Simulation summary

With PBEsol, we obtain for Cu2ZnI4 (space group I-42m) a volume of the unit cell (14 atoms) of 417.5 Å³.